First-principles data

crystal	symmetry	theory	result
K3AgS2	Ibam, no. 72	r2SCAN meta-GGA	cell volume per atom 31.7 A^3/atom
Li2BAsO4	P21	r2SCAN meta-GGA	ρ 2.79 g/cc; cohesion energy 5.04 eV atom⁻¹